Simulation summary

trigonal SrCaCu₂Sb₂ (space group No. 164); r2SCAN meta-GGA; hull distance: 0.0 meV/atom; cohesive energy: 3.61 eV per atom; DOS(E_F): 0.018 per eV per atom; bare Sommerfeld coefficient: 0.24 mJ/(mol K²); crystallographic density D_x: 5.59 g/cc; spin-orbit-corrected formation energy per atom: -0.813 eV per atom
monoclinic Sr₂RhGa₂ (space group No. 12); r2SCAN meta-GGA; hull distance: 64 meV/atom; cohesive energy: 3.50 eV per atom; DOS(E_F): 0.54 per eV per atom; bare Sommerfeld coefficient: 6.35 mJ/(mol K²); crystallographic density D_x: 5.39 g/cc
orthorhombic LaSc₂Ge₄ (space group No. 71); r2SCAN meta-GGA; hull distance: 50 meV/atom; cohesive energy: 4.72 eV per atom; DOS(E_F): 0.38 per eV per atom; bare Sommerfeld coefficient: 6.23 mJ/(mol K²); crystallographic density D_x: 5.71 g/cc
PrNi2P2 (space group I4/mmm); r2SCAN meta-GGA; hull distance: 1 meV/atom; DOS(E_F): 0.34 per eV per atom; bare Sommerfeld coefficient: 4.05 mJ/(mol K²); crystallographic density D_x: 7.08 g/cc
orthorhombic MnNi₂ (space group No. 63); r2SCAN meta-GGA; hull distance: 69 meV/atom; cohesive energy: 4.34 eV per atom; DOS(E_F): 0.55 per eV per atom; bare Sommerfeld coefficient: 3.93 mJ/(mol K²); crystallographic density D_x: 8.25 g/cc
rhombohedral NiAuSe₂ (space group No. 166); r2SCAN meta-GGA; hull distance: 24 meV/atom; cohesive energy: 3.52 eV per atom; DOS(E_F): 0.29 per eV per atom; bare Sommerfeld coefficient: 2.72 mJ/(mol K²); crystallographic density D_x: 8.39 g/cc; spin-orbit-corrected formation energy per atom: -0.224 eV per atom
cubic ScPtCuSn (space group No. 216); r2SCAN meta-GGA; hull distance: 128 meV/atom; cohesive energy: 4.92 eV per atom; DOS(E_F): 0.32 per eV per atom; bare Sommerfeld coefficient: 3.04 mJ/(mol K²); crystallographic density D_x: 10.33 g/cc; spin-orbit-corrected formation energy per atom: -0.687 eV per atom
orthorhombic Ba₂Ag₃In₂ (space group No. 63); r2SCAN meta-GGA; hull distance: 47 meV/atom; cohesive energy: 2.86 eV per atom; DOS(E_F): 0.49 per eV per atom; bare Sommerfeld coefficient: 8.19 mJ/(mol K²); crystallographic density D_x: 6.80 g/cc
orthorhombic Co₂NiGa (space group No. 63); r2SCAN meta-GGA; hull distance: 84 meV/atom; cohesive energy: 4.35 eV per atom; DOS(E_F): 0.57 per eV per atom; bare Sommerfeld coefficient: 5.40 mJ/(mol K²); crystallographic density D_x: 8.99 g/cc
rhombohedral BiMnSe₂ (space group No. 166); r2SCAN+rVV10; hull distance: 123 meV/atom; cohesive energy: 3.38 eV per atom; DOS(E_F): 0.42 per eV per atom; bare Sommerfeld coefficient: 3.92 mJ/(mol K²); crystallographic density D_x: 7.06 g/cc; spin-orbit-corrected formation energy per atom: -0.519 eV per atom
tetragonal WCo₂Ru (space group No. 123); r2SCAN meta-GGA; hull distance: 114 meV/atom; cohesive energy: 5.83 eV per atom; DOS(E_F): 0.52 per eV per atom; bare Sommerfeld coefficient: 4.92 mJ/(mol K²); crystallographic density D_x: 13.4 g/cc; spin-orbit-corrected formation energy per atom: 0.103 eV per atom
triclinic Ba₃Pb₂BiO₉ (space group No. 2); r2SCAN meta-GGA; hull distance: 0.0 meV/atom; cohesive energy: 4.59 eV per atom; DOS(E_F): 0.07 per eV per atom; bare Sommerfeld coefficient: 2.6 mJ/(mol K²); crystallographic density D_x: 8.14 g/cc; spin-orbit-corrected formation energy per atom: -1.887 eV per atom
CaAg3Ge2 (space group Immm); r2SCAN meta-GGA; hull distance: 127 meV/atom; cohesive energy: 3.23 eV per atom; DOS(E_F): 0.38 per eV per atom; bare Sommerfeld coefficient: 5.28 mJ/(mol K²); crystallographic density D_x: 7.08 g/cc
cubic Ta₃PdAl₂C (space group No. 227); r2SCAN meta-GGA; hull distance: 0.0 meV/atom; cohesive energy: 6.81 eV per atom; DOS(E_F): 0.36 per eV per atom; bare Sommerfeld coefficient: 5.95 mJ/(mol K²); crystallographic density D_x: 11.72 g/cc; spin-orbit-corrected formation energy per atom: -0.706 eV per atom
hexagonal TmFe₄B (space group No. 191); r2SCAN meta-GGA; hull distance: 21 meV/atom; DOS(E_F): 0.37 per eV per atom; bare Sommerfeld coefficient: 5.22 mJ/(mol K²); crystallographic density D_x: 8.70 g/cc; total magnetization excluding 4f moments: 8.37 μB per formula unit
rhombohedral Gd₂PtBr₂ (space group No. 166); r2SCAN+rVV10; hull distance: 27 meV/atom; cohesive energy: 5.19 eV per atom; DOS(E_F): 0.28 per eV per atom; bare Sommerfeld coefficient: 3.30 mJ/(mol K²); crystallographic density D_x: 7.87 g/cc; spin-orbit-corrected formation energy per atom: -1.641 eV per atom
Ba3SnBr2 (space group Immm); r2SCAN+rVV10; hull distance: 35 meV/atom; cohesive energy: 3.82 eV per atom; DOS(E_F): 0.14 per eV per atom; bare Sommerfeld coefficient: 1.98 mJ/(mol K²); crystallographic density D_x: 4.71 g/cc; spin-orbit-corrected formation energy per atom: -1.637 eV per atom
LiIrPt2 (space group Cmmm); r2SCAN meta-GGA; hull distance: 0.0 meV/atom; cohesive energy: 5.42 eV per atom; DOS(E_F): 0.50 per eV per atom; bare Sommerfeld coefficient: 4.72 mJ/(mol K²); crystallographic density D_x: 17.42 g/cc; spin-orbit-corrected formation energy per atom: -0.398 eV per atom
tetragonal Ca₄Pd₃Bi₈ (space group No. 115); r2SCAN+rVV10; hull distance: 58 meV/atom; cohesive energy: 3.42 eV per atom; DOS(E_F): 0.53 per eV per atom; bare Sommerfeld coefficient: 18.8 mJ/(mol K²); crystallographic density D_x: 8.79 g/cc; spin-orbit-corrected formation energy per atom: -0.575 eV per atom
orthorhombic La₅Si₂C₂ (space group No. 55); r2SCAN meta-GGA; hull distance: 0.0 meV/atom; cohesive energy: 5.46 eV per atom; DOS(E_F): 0.16 per eV per atom; bare Sommerfeld coefficient: 3.33 mJ/(mol K²); crystallographic density D_x: 5.62 g/cc
Y3CuGe2 (space group Pnma); r2SCAN meta-GGA; hull distance: 11 meV/atom; cohesive energy: 4.83 eV per atom; DOS(E_F): 0.54 per eV per atom; bare Sommerfeld coefficient: 7.62 mJ/(mol K²); crystallographic density D_x: 5.77 g/cc
Ti2NiPd (space group Pm); r2SCAN meta-GGA; hull distance: 62 meV/atom; cohesive energy: 4.95 eV per atom; DOS(E_F): 0.86 per eV per atom; bare Sommerfeld coefficient: 8.08 mJ/(mol K²); crystallographic density D_x: 7.48 g/cc
cubic Ba₆Pb₂NF (space group No. 225); r2SCAN+rVV10; hull distance: 0.0 meV/atom; cohesive energy: 3.85 eV per atom; DOS(E_F): 0.02 per eV per atom; bare Sommerfeld coefficient: 0.5 mJ/(mol K²); crystallographic density D_x: 6.30 g/cc; spin-orbit-corrected formation energy per atom: -1.333 eV per atom
hexagonal Sc₃Ru₂PdGa₃ (space group No. 189); r2SCAN meta-GGA; hull distance: 58 meV/atom; cohesive energy: 4.83 eV per atom; DOS(E_F): 0.64 per eV per atom; bare Sommerfeld coefficient: 13.50 mJ/(mol K²); crystallographic density D_x: 7.19 g/cc
hexagonal CoAlAm₃S₇ (space group No. 173); r2SCAN meta-GGA; hull distance: 28 meV/atom; cohesive energy: 4.58 eV per atom; DOS(E_F): 0.62 per eV per atom; bare Sommerfeld coefficient: 17.5 mJ/(mol K²); crystallographic density D_x: 6.72 g/cc; spin-orbit-corrected formation energy per atom: -1.618 eV per atom
Sr2ZnGa3 (space group Cm); r2SCAN meta-GGA; hull distance: 16 meV/atom; cohesive energy: 2.76 eV per atom; DOS(E_F): 0.31 per eV per atom; bare Sommerfeld coefficient: 4.32 mJ/(mol K²); crystallographic density D_x: 5.32 g/cc
cubic HfPdZnAl (space group No. 216); r2SCAN meta-GGA; hull distance: 79 meV/atom; cohesive energy: 4.43 eV per atom; DOS(E_F): 0.31 per eV per atom; bare Sommerfeld coefficient: 2.88 mJ/(mol K²); crystallographic density D_x: 9.73 g/cc; spin-orbit-corrected formation energy per atom: -0.546 eV per atom
tetragonal CaMg₉Rh₂ (space group No. 141); r2SCAN meta-GGA; hull distance: 55 meV/atom; cohesive energy: 2.58 eV per atom; DOS(E_F): 0.42 per eV per atom; bare Sommerfeld coefficient: 12.0 mJ/(mol K²); crystallographic density D_x: 3.03 g/cc
orthorhombic ZrPtZn (space group No. 62); r2SCAN meta-GGA; hull distance: 38 meV/atom; cohesive energy: 5.16 eV per atom; DOS(E_F): 0.52 per eV per atom; bare Sommerfeld coefficient: 3.69 mJ/(mol K²); crystallographic density D_x: 11.18 g/cc; spin-orbit-corrected formation energy per atom: -0.874 eV per atom
monoclinic Ni₂Zn (space group No. 10); r2SCAN meta-GGA; hull distance: 31 meV/atom; cohesive energy: 3.73 eV per atom; DOS(E_F): 0.74 per eV per atom; bare Sommerfeld coefficient: 5.25 mJ/(mol K²); crystallographic density D_x: 9.04 g/cc
Fe2GeSi (space group P4/mmm); r2SCAN meta-GGA; hull distance: 231 meV/atom; cohesive energy: 4.42 eV per atom; DOS(E_F): 0.11 per eV per atom; bare Sommerfeld coefficient: 1.00 mJ/(mol K²); crystallographic density D_x: 8.08 g/cc
tetragonal La₂NiPd₄As₃ (space group No. 115); r2SCAN meta-GGA; hull distance: 86 meV/atom; cohesive energy: 4.64 eV per atom; DOS(E_F): 0.53 per eV per atom; bare Sommerfeld coefficient: 12.5 mJ/(mol K²); crystallographic density D_x: 8.60 g/cc